Computed values

TM run on trigonal S₂Se₂SnTa in P3̄m1, neutral Sn(Ta) center, 24-atom cell finished: near-Fermi-level density of states (DOS, window half-width ≈ 0.4 eV) = 0.264 states/eV per atom
r2SCAN run on Sc12Co6Al in Im-3 finished: DOS at EF = 0.68 per eV per atom
r2SCAN run on tetragonal Co₃Ge₄La₂Ru in P4̄m2 finished: d ln μ/d ln V of the magnetic moment μ = 2.13, bulk modulus −V(∂P/∂V) = 111 GPa
r2SCAN run on trigonal Cl₆Rb₂Ti in P3̄m1 finished: lowest zone-center optical phonon frequency (negative if imaginary) = 50.39 cm⁻¹, direction-averaged optical dielectric constant = 3.213, isotropically averaged refractive index n(λ → ∞) = 1.792, birefringence Δn (ne − no) = -0.013
r2SCAN run on orthorhombic CoPTi in Pnma finished: V/N = 12.0 Å^3/atom
r2SCAN run on trigonal BaCaSr in P3m1 finished: calculated density = 2.71 g/cc
MACE-MPA-0 (machine-learned potential) run on hexagonal Ag₂Cs₂SeTe in P6̄m2 finished: heat of formation = -0.69 eV atom⁻¹
HSE06 with spin–orbit coupling run on In0.25Al0.75As/Al0.375Ga0.625As0.8125Sb0.1875 on In0.25Al0.75As(001) finished: CBO (Al₀.₃₇₅Ga₀.₆₂₅As₀.₈₁₂₅Sb₀.₁₈₇₅ relative to In₀.₂₅Al₀.₇₅As) = -0.096 eV, VBO (In₀.₂₅Al₀.₇₅As relative to Al₀.₃₇₅Ga₀.₆₂₅As₀.₈₁₂₅Sb₀.₁₈₇₅) = -0.425 eV, calculated energy gap of In₀.₂₅Al₀.₇₅As = 1.929 eV, calculated energy gap of Al₀.₃₇₅Ga₀.₆₂₅As₀.₈₁₂₅Sb₀.₁₈₇₅ = 1.408 eV
r²SCAN+rVV10 run on Pnma Tl₂BeF₄(001) deposited on P31c Si₃N₄(101̄0) finished: work of separation (WoS) = 1.66 J m⁻², closest atomic contact across the interface = 1.65 angstrom, interface dipole potential = -1.52 eV
r2SCAN run on MoSi2-type Al₂Os finished: phonon free energy Fph(50 K) = 50 meV per atom, phonon free energy Fph(100 K) = 49 meV per atom, phonon free energy Fph(200 K) = 39 meV per atom, phonon free energy Fph(298 K) = 19 meV per atom, phonon free energy Fph(600 K) = -79 meV per atom, phonon free energy Fph(1000 K) = -267 meV per atom
r2SCAN run on hexagonal In₃MgSc₅ in P6₃/mcm finished: V/N = 22.8 Å^3/atom
r²SCAN+rVV10 with HSE06 band edges run on cubic Hg₃S₄Zn in P4̄3m, Hg(Zn) center, in the growth that favours it most finished: defect formation energy at the valence band maximum (q = +2) = 0.18 eV, defect formation energy at the valence band maximum (q = 0) = 0.08 eV